r²SCAN run on Sn4AlAu3Ba2 (space group P-4m2, no. 115) finished: EFG tensor eigenvalue Vzz for Ba = 4.68 ×10²¹ V/m², EFG asymmetry parameter η at the Ba site = 0.53, modulus of the barium nuclear quadrupole coupling e²Qq/h = 26.7 MHz, maximum barium nuclear quadrupole resonance (NQR) frequency = 14.0 MHz, EFG tensor eigenvalue Vzz for Al = -1.88 ×10²¹ V/m², EFG asymmetry parameter η at the Al site = 0.00
r²SCAN run on NiSrBN (space group P4/nmm, no. 129) finished: EFG tensor eigenvalue Vzz for Sr = 5.19 ×10²¹ V/m², EFG asymmetry parameter η at the Sr site = 0.00, modulus of the strontium nuclear quadrupole coupling e²Qq/h = 38.3 MHz, maximum strontium nuclear quadrupole resonance (NQR) frequency = 6.38 MHz, EFG tensor eigenvalue Vzz for Ni = 2.41 ×10²¹ V/m², EFG asymmetry parameter η at the Ni site = 0.00